Simulation summary

We ran DFT (LDA) on dhcp Al (P63/mmc) and found that its unit cell volume (4 atoms) is 62.73 Å³ and its volume per atom is 15.68 Å³.
When Sc2SeTe (#166) is calculated with SOGGA, the unit cell volume (hexagonal axes) is 261.4 Å³ and the number of formula units Z is 3.
We ran EAM (force field) on Pt3CuNiAl3 (I4mm) (remark: doubtful: it relaxed to a cell whose proportions differ from the given one's by over 8%) and found that its unit cell volume is 457.0 Å³ and its number of formula units Z is 4.
When BaYAgSTeSe (#36) is calculated with DFT-PBEsol, the unit cell volume is 634.0 Å³ and the number of formula units Z is 4.
We ran DFT-PBEsol on Pt3ZnPb2 (#63) and found that its unit cell volume is 472.0 Å³ and its number of formula units Z is 4.
When TaNi2Al3 (P4/mmm) is calculated with GAM, the unit cell volume (6 atoms) is 80.84 Å³ and the volume per atom is 13.47 Å³.
We ran DFT-r2SCAN on AlTi2BiO6 (I4mm) and found that its unit cell volume is 270.6 Å³ and its number of atoms in the cell is 20.
We ran r2SCAN+SOC on Zr3Ga2 (P4/mbm) and found that its unit cell volume (10 atoms) is 199.1 Å³.
When YScTa2O8 (#3) is calculated with DFT-PBE, the unit cell volume (12 atoms) is 148.4 Å³.
We ran DFT-PBEsol on Co3O4 (Fd-3m) and found that its unit cell volume is 506.7 Å³ and its number of atoms in the cell is 56.
When Zr2Ge2PI (#99) is calculated with PET-MAD-S 1.6 (machine-learned potential), the unit cell volume (Z = 1) is 129.4 Å³ and the volume per atom is 21.57 Å³.
We ran DFT-PBEsol on Pb2SeS (#123) and found that its unit cell volume (4 atoms) is 108.6 Å³.
When AlB2-type ZrB2 is calculated with DFT-r2SCAN, the unit cell volume is 30.84 Å³ and the number of formula units Z is 1.
When Al2TaC3 (P-3m1) is calculated with BEEF-vdW, the unit cell volume is 62.12 Å³, the number of formula units Z is 1 and the volume per atom is 10.35 Å³.
When TaNbC (#26) is calculated with DFT-r2SCAN, the unit cell volume is 167.2 Å³ and the number of formula units Z is 4.
We ran DFT-r2SCAN on Sr4MgFe2O6S2 (#115) and found that its unit cell volume (Z = 1) is 242.2 Å³.